Calculated properties

Compound  Space group  System  Theory  Result
TaCo$_2$  Fd$\bar{3}$m  NM calculation  WC  calculated bandgap 0.0 eV
BaIr$_2$Ga$_3$  Cmcm  -  DFT (r2SCAN)  average Bader volume per Ba atom 25.6 Å3; average Bader volume per Ir atom 22.5 Å3; average Bader volume per Ga atom 15.6 Å3
ordered Sr$_{0.75}$Ca$_{0.25}$S  Cmmm  hole transport  HSE06 + spin-orbit coupling  Seebeck coefficient (1e+18 cm⁻³ doping, 600 K) 647 uV/K; Seebeck coefficient (1e+19 cm⁻³ doping, 600 K) 450 uV/K; Seebeck coefficient (1e+20 cm⁻³ doping, 600 K) 261 uV/K; Seebeck coefficient (1e+21 cm⁻³ doping, 600 K) 114 uV/K
CaWF$_5$(10$\bar{2}$) surface  C2/c  F-terminated, with CaWF$_3$ beneath  r2SCAN+U  γ$_{surf}$ 0.6 J/m²
PtAg$_3$  P4/mmm  -  DFT (r2SCAN)  DOS at E$_F$ 0.33 per eV per atom
CuInS$_2$ (110) covered by ZnSnP$_2$ (110)  -  -  r2SCAN+rVV10 with HSE06 band edges  band offset VBM(ZnSnP$_2$) − VBM(CuInS$_2$) 0.227 eV; band offset CBM(ZnSnP$_2$) − CBM(CuInS$_2$) 0.756 eV
CsTlRhF$_6$  P312  -  r2SCAN shifted to the HSE06 gap  direct optical absorption onset E$_{onset}$ at 10 μm⁻¹ 0.97 eV
Cd2HgSeTe2  Imm2  -  PET-OMAD-S (machine-learned potential)  Hill shear modulus 13.62 GPa; Young's modulus (Voigt–Reuss–Hill average) 36.97 GPa; ν (Hill average) 0.357; polycrystalline P-wave velocity 3.070 km/s; v$_t$ (polycrystal) 1.447 km/s; Debye temperature (elastic) 152.2 K